| formula | space group | theory | result |
|---|---|---|---|
| MgPb2SnS4 | P2/m | ωB97X | volume of the unit cell (Z = 1) 197.5 Å³ |
| Zn2Ge | Fm-3m | DFT-HSE06 | volume of the unit cell 218.5 Å³; number of formula units Z 4 |
| K3AgF6 | P21/c | DFT-r2SCAN | volume of the unit cell (20 atoms) 348.4 Å³ |
| Sc2Nb2AlGa3Sb4 | Cm | MACE-MPA-0 (machine-learned potential) | volume of the unit cell 480.7 Å³; number of formula units Z 2; volume per atom 20.03 Å³ |
| Sr2LaAg6 | P6/mmm | DFT-r2SCAN | volume of the unit cell 233.5 Å³; number of atoms in the cell 9 |
| Ba4DyO(BO3)3 | Cm | r2SCAN+rVV10 | volume of the unit cell (Z = 2) 568.1 Å³; volume per atom 15.78 Å³ |
| Hg7Se2Te5 | R3m | DFT-PBEsol | volume of the unit cell (hexagonal axes, 42 atoms) 1379 Å³; volume per atom 32.84 Å³ |
| Mg4Sn3GeN8 | P1 | DFT-PBEsol | volume of the unit cell 214.0 Å³; number of formula units Z 1 |
| α-SnO | P4/nmm | PBE+D3(BJ) | volume of the unit cell (Z = 2) 69.93 Å³; volume per atom 17.48 Å³ |
| MgYPd4Sn2 | R-3m | PET-OMAD-S (machine-learned potential) | volume of the unit cell (hexagonal axes, Z = 3) 424.5 Å³ |
| ZrSn2C3 | Imm2 | PBE0-1/3 | volume of the unit cell 192.1 Å³; number of formula units Z 2 |
| Mn4SiB2 | C2/m | DFT-r2SCAN | volume of the unit cell (28 atoms) 280.0 Å³ |
| RhPd4In4Ga | R3m | HSE06+D3 | volume of the unit cell (hexagonal axes, Z = 3) 476.7 Å³; volume per atom 15.89 Å³ |
| Th4NiC2N2 | I4/mmm | DFT-r2SCAN | volume of the unit cell 313.2 Å³; number of formula units Z 2; volume per atom 17.40 Å³ |
| CuMn2Se4 | Fd-3m | DFT-r2SCAN | volume of the unit cell (Z = 8) 1143 Å³; volume per atom 20.41 Å³ |
| SrZnGa4 | P6/mmm | PET-OMAD-S (machine-learned potential) | volume of the unit cell (Z = 1) 119.9 Å³; volume per atom 19.98 Å³ |
| Mn4FeBe7 | P-3m1 | DFT-r2SCAN | volume of the unit cell 117.8 Å³; number of atoms in the cell 12; volume per atom 9.820 Å³ |
| CsY2TlS4 | P-6m2 | DFT-HSE06 | volume of the unit cell 220.3 Å³; number of formula units Z 1 |
| Ti2NbCN2 | Amm2 | DFT-PBEsol | volume of the unit cell 238.0 Å³; number of formula units Z 4 |
| Zr2TiGa2 | P4/mbm | DFT-r2SCAN | volume of the unit cell 189.9 Å³; number of formula units Z 2 |
| BaZrO3 | I4/mcm | DFT (LDA) | volume of the unit cell 286.4 Å³; number of formula units Z 4; volume per atom 14.32 Å³ |
| Si5C3 | P-43m | PET-OMat-S (machine-learned potential) | volume of the unit cell 101.6 Å³; number of formula units Z 1; volume per atom 12.71 Å³ |
| orthorhombic tridymite (SiO2) | C2221 | rigid-ion Morse (force field) | volume of the unit cell (Z = 8) 364.9 Å³ |
| ZrTiO4 | P2/c | PET-MAD-S 1.6 (machine-learned potential) | volume of the unit cell 154.3 Å³; number of atoms in the cell 12; volume per atom 12.86 Å³ |
| Ti5In3 | Cmmm | PET-OMat-S (machine-learned potential) | volume of the unit cell 300.5 Å³; number of atoms in the cell 16; volume per atom 18.78 Å³ |
| GeSi4C | Imm2 | PET-OMat-S (machine-learned potential) | volume of the unit cell (Z = 2) 205.8 Å³; volume per atom 17.15 Å³ |
| Ba3Gd2O7 | I4/mmm | DFT-r2SCAN | volume of the unit cell (Z = 2) 427.0 Å³; volume per atom 17.79 Å³ |
| TaNbAsP | Cm | PET-MAD-S 1.6 (machine-learned potential) | volume of the unit cell 266.6 Å³; number of atoms in the cell 16; volume per atom 16.66 Å³ |
| kesterite-type Cu2ZnGeS4 | - | RPBE | volume of the unit cell 317.4 Å³; number of atoms in the cell 16 |
| Ta5Ge3 | I4/mcm | rev-vdW-DF2 | volume of the unit cell 529.3 Å³; number of atoms in the cell 32 |
| YScN2 | P4/mmm | DFT-r2SCAN | volume of the unit cell (4 atoms) 52.52 Å³ |
| ZrP | Fm-3m | DFT-r2SCAN | volume of the unit cell 148.2 Å³; number of formula units Z 4 |